Computed values

We ran DFT (PBE) on CaOs4B4 (P42/n) and found that its volume of the unit cell is 229.7 Å³ and its number of atoms in the cell is 18.
We ran DFT (PBEsol) on K₂LiCuPbO₄ (Cm, #8) and found that its volume of the conventional unit cell is 259.7 Å³, its number of atoms in the cell is 18 and its volume per atom is 14.43 Å³.